With HSE06, we obtain for B on C's site next to a vacancy of C in C (space group Fd-3m) a transition level ε(+1/0) measured from the VBM of 0.87 eV, a transition level ε(+1/0) measured down from the CBM of 4.43 eV, a transition level ε(0/−1) measured from the VBM of 1.83 eV, a transition level ε(0/−1) measured down from the CBM of 3.47 eV, a transition level ε(−1/−2) measured from the VBM of 4.31 eV and a transition level ε(−1/−2) measured down from the CBM of 1.00 eV.
Calculations on Pd2Sr2Ba (space group P4/mbm) with r2SCAN yield a magnitude of CQ(Sr) of 48.3 MHz, a max. NQR freq. (Sr) of 8.06 MHz, an electric field gradient Vzz at Pd of -7.55 ×10²¹ V/m², a ηQ(Pd) of 0.90, a magnitude of CQ(Pd) of 120 MHz and a max. NQR freq. (Pd) of 32.4 MHz.
With HSE06, we obtain for PdLaSi (space group P63/mmc) a calculated VBM–CBM gap of 0.0 eV.
With r2SCAN, we obtain for Sn12InPd4 (space group Im-3) a colour parameter L* of 87, a CIE a* of -1, a color parameter b* of 0.00 and a chroma C* of 1.